Compound; Space group; Functional; Result
tetragonal Ag2MgGeO4; I-4, #82; r2SCAN+rVV10; "unit-cell volume (16 atoms) 216.8 Å³; volume per atom 13.55 Å³"
monoclinic PbSbSe2I; C2/m, #12; SevenNet-0 (machine-learned potential); "volume of the unit cell 692.5 Å³; number of formula units Z 4; volume per atom 34.62 Å³"